DFT results

Task: estimate the r2SCAN meta-GGA result for the terbium protactinium molybdenum oxide TbPaMoO6 in P4_2nm.
Answer: magnetic moment at the protactinium sites with 4f moments omitted 0.08 Bohr magnetons and magnetic moment at the molybdenum sites with 4f moments omitted 1.04 Bohr magnetons